Simulation summary

r2SCAN meta-GGA run on Sc2MgS in R-3m finished: real part of the dielectric function at 633 nm = -0.33, ε″(633 nm) = 17
r2SCAN + spin-orbit coupling run on TeSe2 in P2_1, #4, electron transport (remark: The undoped crystal's own electrons and holes change the coefficient by 10 μV/K or more up to 10¹⁹ per cm³ at 900 K, and the second set's often at heavier doping and lower temperature too. Those values hang on the gap, and on giving electrons and holes the same relaxation time. r2SCAN usually makes a gap too narrow. HSE06 gives these bands a gap of 1.25 eV) finished: 600 K Seebeck coefficient when doped to 1e+18 carriers per cubic centimeter = -634 μV/K, 600 K Seebeck coefficient when doped to 1e+19 carriers per cubic centimeter = -438 μV/K, 600 K Seebeck coefficient when doped to 1e+20 carriers per cubic centimeter = -251 μV/K, 600 K Seebeck coefficient when doped to 1e+21 carriers per cubic centimeter = -92 μV/K
HSE06 hybrid DFT run on m-zirconia, strontium-yttrium pair (Sr_{Zr}–Y_{Zr}) (remark: the host may rearrange around Sr_Zr–Y_Zr(-1)) finished: trap level E_t − E_v (-1/-3) = 1.65 eV, trap depth E_c − E_t (-1/-3) = 3.55 eV
r2SCAN meta-GGA run on Be2Zn3Se4Te in Imm2, #44 (remark: doubtful) finished: harmonic mean of the directional hole effective masses = 0.372 m_0
r2SCAN meta-GGA run on Y2Pd2Ge in C2/c, #15 finished: spectral width of the hyperbolic regime = 0.00 eV, mean imaginary part of the interband dielectric function from 800 to 2500 nm = 36
r2SCAN meta-GGA run on LaAuO3 in P2_1/m, #11 finished: highest phonon frequency ω_max = 666 cm⁻¹, highest long-wavelength LO phonon frequency ω_LO = 666 cm⁻¹, arithmetic mean of the phonon frequencies = 308 cm⁻¹, Debye temperature from the mean phonon frequency = 592 K, largest frequency gap in the phonon band structure = 16 cm⁻¹, vibrational energy at 0 K = 57.4 meV atom⁻¹
r2SCAN meta-GGA run on CoZnSb in Pnma, #62 finished: Fermi-level DOS projected onto Co 3d orbitals (per eV per Co atom) = 1.18, Fermi-level DOS projected onto Zn 3d orbitals (per eV per Zn atom) = 0.014, Fermi-level DOS projected onto Sb 5s orbitals (per eV per Sb atom) = 0.049, Fermi-level DOS projected onto Sb 5p orbitals (per eV per Sb atom) = 0.37
r2SCAN meta-GGA run on Ca3Gd9Al13Si7O44N4 in C2, #5 finished: ΔE_f = -3.25 eV/atom